DFT results

Ba23YBiTh7S56 (Amm2) was studied in r²SCAN+rVV10, where its unit cell volume (176 atoms) equals 4924 Å³ and its volume per atom equals 27.98 Å³.